With r²SCAN, we obtain for Mg8Ag6Al (space group R-3) an energy of formation of -0.11 eV per atom.
Calculations on Ba3O4Zn (space group R-3c) with r²SCAN yield an energy of formation of -2.51 eV per atom.
Calculations on B4CdTi3Tl (space group R3m) with r²SCAN yield an energy of formation of -0.72 eV per atom.
Calculations on Hf3S3Se2Te (space group R3) with r2SCAN+D3(BJ) yield an energy of formation of -1.62 eV per atom.
Calculations on C2CrN2V3 (space group P-6m2) with MACE-MPA-0 (machine-learned potential) yield an energy of formation of -0.45 eV per atom.
Calculations on Ti2CrCN2 (space group Fmm2) with HSE yield an energy of formation of -1.22 eV per atom.
With SCAN, we obtain for AgAlSe4Ti (space group I-4) (remark: doubtful: it includes the strain energy of another functional's geometry) an energy of formation of -0.83 eV per atom.
Calculations on Ge4IrPt3Sr2 (space group P-4m2) with r²SCAN yield an energy of formation of -0.81 eV per atom.
With r²SCAN, we obtain for BeCu2GeS4 (space group I-42m) an energy of formation of -0.59 eV per atom.
Calculations on Ca3Si2Zn (space group Pnma) with r²SCAN yield an energy of formation of -0.49 eV per atom.
With BLYP, we obtain for PSr2 (space group Pnnm) an energy of formation of -0.96 eV per atom.
With r²SCAN, we obtain for FeGeNb (space group Amm2) an energy of formation of -0.35 eV per atom.
Calculations on CaCu2GeS4 (space group I222) with LAK (remark: doubtful: it includes the strain energy of another functional's geometry) yield an energy of formation of -0.93 eV per atom.
With r2SCAN+rVV10, we obtain for Cs5F2O4Sb (space group Amm2) an energy of formation of -2.12 eV per atom.
With r2SCAN+rVV10, we obtain for WC-type SZr an energy of formation of -1.91 eV per atom.
Calculations on As3GaMgSi (space group P2221) with r2SCAN+rVV10 yield an energy of formation of -0.40 eV per atom.